hexagonal antiperovskite NaBa₃N / DFT (PBEsol) / unit cell volume 409.5 Å³ / number of formula units Z 2
intermetallic Ca₁₂Ag₆Sn in Im-3 / r2SCAN meta-GGA / unit cell volume (38 atoms) 1153 Å³